Calculations on Be on Ga's site next to C on O's site in beta-Ga2O3 (C2/m) with r²SCAN yield a metastable (+4/+3) CTL above the VBM of 0.44 eV, a metastable (+3/+2) CTL above the VBM of 2.38 eV, a metastable (+2/+1) CTL above the VBM of 1.59 eV, a metastable (+1/0) CTL above the VBM of 2.26 eV and a metastable (0/-1) CTL above the VBM of 2.24 eV.

With r²SCAN, we obtain for the V_O-Ga_Ge associate in rutile GeO2 (P4_2/mnm, no. 136) a metastable (+1/0) CTL above the VBM of 2.15 eV and a metastable (0/-1) CTL above the VBM of 1.86 eV.

Calculations on the H_i-C_Si associate in beta-Si3N4 (P6_3/m, no. 176) with r²SCAN yield a metastable (+1/0) CTL above the VBM of 2.29 eV, a metastable (0/-1) CTL above the VBM of 2.15 eV, a metastable (-1/-2) CTL above the VBM of 4.13 eV and a metastable (-2/-3) CTL above the VBM of 3.71 eV.

With HSE, we obtain for the Ga_Al defect in alpha-Al2O3 (remark: some electrons of Ga_Al(-2) may be the host's own) a metastable (-1/-2) CTL above the VBM of 7.19 eV and a metastable (-1/-2) CTL below the CBM of 0.91 eV.

Calculations on Ba on Hf's site next to La on Hf's site in monoclinic HfO2 (P21/c) with HSE (remark: the host may rearrange around Ba_Hf–La_Hf(-1)) yield a metastable (-1/-2) CTL above the VBM of 1.84 eV and a metastable (-1/-2) CTL below the CBM of 3.85 eV.

Calculations on Mg on Zr's site next to Mg on Zr's site in monoclinic ZrO2 (P21/c) with r²SCAN yield a metastable (-2/-3) CTL above the VBM of 1.29 eV and a metastable (-3/-4) CTL above the VBM of 1.01 eV.

Calculations on the N_O defect in zircon-type HfSiO4 with PBE0 yield a metastable (+4/+3) CTL above the VBM of 1.65 eV and a metastable (+3/+2) CTL above the VBM of 1.00 eV.

With r²SCAN, we obtain for the Li_i defect in alpha-quartz SiO2 (P3_221, no. 154) a metastable (+1/0) CTL above the VBM of 6.48 eV.

With PBE0, we obtain for the V_N-Si_Al associate in 2H-AlN a metastable (-1/-2) CTL above the VBM of 5.57 eV and a metastable (-2/-3) CTL above the VBM of 5.53 eV.

With r²SCAN, we obtain for the V_O-V_O associate in bromellite (BeO) (remark: v_O–v_O(+4) may not be converged) a metastable (+4/+3) CTL above the VBM of 1.94 eV.

Calculations on the Zr_In-C_O associate in c-In2O3 with PBE0 (remark: the host may rearrange around C_O–Zr_In(+5); C_O–Zr_In(+5) may not be converged) yield a metastable (+5/+4) CTL above the VBM of 2.36 eV.

With r²SCAN, we obtain for the N_O-N_O associate in anatase TiO2 (remark: N_O–N_O(+6) may not be converged; a level of N_O–N_O may be missing) a metastable (+7/+6) CTL above the VBM of -0.21 eV and a metastable (+6/+5) CTL above the VBM of 1.05 eV.